## NaNbB2O6 (Pna2_1, no. 33)
r2SCAN results
calculated lowest direct bandgap: 4.31 eV

## rubidium hydroxide (Cmc2_1, no. 36)
HSE06 results
calculated lowest direct bandgap: 5.43 eV

## strontium cyanamide (I4/mcm, no. 140)
HSE06 results
calculated lowest direct bandgap: 4.47 eV

## KCr(CO3)2 (R-3, no. 148)
r2SCAN results
calculated lowest direct bandgap: 2.93 eV

## rubidium pentafluoroaluminate (P4/mmm, no. 123)
HSE06 results
calculated lowest direct bandgap: 8.22 eV
density: 3.28 g/cm³
formation energy with respect to competing phases: -17 meV per atom

## NbBe2H9 (P-6, no. 174)
HSE06 results
calculated lowest direct bandgap: 4.85 eV

## ringwoodite (magnesium orthosilicate)
HSE06 results
calculated lowest direct bandgap: 7.00 eV
density: 3.57 g/cm³
formation energy with respect to competing phases: 67 meV per atom
lab value: density 3.549 g/cm³ (γ, 298 K); Mg2SiO4 (forsterite, Pnma): band gap 8.8 eV (298 K, approximate value)

## vanadium antimonate (P2_1/m, no. 11)
HSE06 results
calculated lowest direct bandgap: 3.46 eV